Crystal & Symmetry & System & Functional & Cleaving energy [J/m2] \\
\hline
BaSnF4 & P4/nmm & sheet, 1 layer & MACE-MPA-0+D3(BJ) (machine-learned potential) & 0.31 \\